Simulation summary

With dielectric-dependent PBE0, we obtain for a-Ga2Ge2O7/4H-SiC (remark: a learned potential made the glass) a computed band-gap energy of the gate insulator of 5.702 eV.
With dielectric-dependent PBE0, we obtain for a-Mg0.6Ti0.4O1.4/4H-SiC (remark: a learned potential made the glass) a computed band-gap energy of the gate insulator of 5.851 eV.